DFT results

crystal & space group & system & theory & remark & result \\
\hline
SrO2 & I4/mmm & electrons & r²SCAN+SOC & - & max. power factor/τ (T = 300 K) 29 ×10¹⁰ W/(m K² s); max. power factor/τ (T = 600 K) 88 ×10¹⁰ W/(m K² s); max. power factor/τ (T = 900 K) 150 ×10¹⁰ W/(m K² s) \\
Au2 La3 Si4(010) surface & C2/m, monoclinic & thickness t = 6.4 Å & r2SCAN & - & average distance from each atom to its closest neighbor 2.627 Å; distance between the top and bottom atomic planes of the slab 4.328 Å; minimum interatomic distance 2.307 Å \\
Al7 Ba2 In1 & P$\bar{4}$m2, tetragonal & - & r2SCAN & - & Bader volume averaged over Ba sites 27.1 Å^3; Bader volume averaged over In sites 29.7 Å^3; Bader volume averaged over Al sites 22.9 Å^3 \\
Ag6 Ga1 & R$\bar{3}$, rhombohedral & - & r2SCAN & - & density of states at the Fermi energy 0.28 per eV per atom \\
Ag1 Ga2 Sc2(010) surface & C2/m, monoclinic & thickness t = 6.3 Å & HSE06 & doubtful: it includes the strain energy of another functional's geometry & specific surface energy 1.5 J m⁻² \\
Ca2 Co1 Ir1 O6(010) surface & P2$_1$/c, monoclinic & terminated by O over O, pattern: 2 of 2 that end so, from the bulk band edges & HSE06 & - & surface electron affinity χ 5.3 eV \\
HgCd3O4 & Pmn21 & - & r²SCAN+SOC & The undoped crystal's own electrons and holes change the coefficient by 10 μV/K or more up to 10²⁰ per cm³ at 300 K, up to 10²⁰ at 600 K and up to 10²¹ at 900 K, and the second set's often at heavier doping and lower temperature too. Those values, of which some even have their sign reversed, hang on the gap, and on giving electrons and holes the same relaxation time. r2SCAN usually makes a gap too narrow. HSE06 gives these bands a gap of 0.56 eV & intrinsic Seebeck coefficient along the a axis at 300 K -81 μV/K; intrinsic Seebeck coefficient along the a axis at 600 K -63 μV/K; intrinsic Seebeck coefficient along the a axis at 900 K -60 μV/K; intrinsic Seebeck coefficient along the b axis at 300 K -83 μV/K; intrinsic Seebeck coefficient along the b axis at 600 K -63 μV/K; intrinsic Seebeck coefficient along the b axis at 900 K -59 μV/K \\
O5 Si1 Zn2 & Imm2, orthorhombic & - & HSE06 & - & calculated VBM–CBM gap 4.4 eV \\
Ra3 Se7 Th1 & Imm2, orthorhombic & - & r²SCAN+rVV10 & - & hull distance 1 meV per atom; E$_{coh}$ per atom 4.60 eV atom⁻¹; volumetric mass density 6.65 g/cm^3; ΔH$_f$ (incl. SOC) -1.849 eV atom⁻¹ \\
C$_{12}$H$_8$CuI$_2$N$_2$O$_4$ & P2$_1$/c, monoclinic & - & r²SCAN+rVV10 & - & size of the Cu NMR quadrupolar coupling C$_Q$ 24.3 MHz; highest NQR transition frequency for Cu 12.5 MHz; electric field gradient V$_{zz}$ at I 134 ×10²¹ V/m²; η of the EFG at I 0.02; size of the I NMR quadrupolar coupling C$_Q$ 2235 MHz; highest NQR transition frequency for I 670 MHz \\
chalcopyrite MgSiP$_2$ & - & pressure: 0.5 GPa & PBEsol & without LO-TO splitting & highest Γ-point phonon frequency 484 cm⁻¹ \\
NaGdTi2O6 & Pmn21 & - & r2SCAN & - & effective valence band density of states (300 K) 6.7e+20 cm⁻³; energy offset ΔE to the next same-spin valence band 0.00 eV; energy separation between the spin-up and spin-down valence-band maxima 0.02 eV \\